Computed values

When Al5Sb3Se3 [Pmm2] is calculated with r²SCAN+rVV10 and r²SCAN, the highest electromechanical coupling k² in the thickness-shear mode is 1.3 %, the highest e31,f under substrate clamping is 0.14 C/m² and the maximum harvesting FOM (e31,f)²/(ε_0ε_r) is 0.26 GPa.

We ran r²SCAN on BiGaTeO6 [P312] and found that its highest electromechanical coupling k² in the thickness-shear mode is 1.6 %, its highest e31,f under substrate clamping is 0.70 C/m² and its maximum harvesting FOM (e31,f)²/(ε_0ε_r) is 2.5 GPa.